Calculated properties

Ag$_{2}$CdSiS$_{4}$ (I-4) by r2SCAN+rVV10, for its lowest face => surface formation energy per unit area 0.52 J/m2